When BaSrMg in Pnma is calculated with r2SCAN, the magnetisation is 0.018 T and the spin polarisation at Fermi level is -14 %.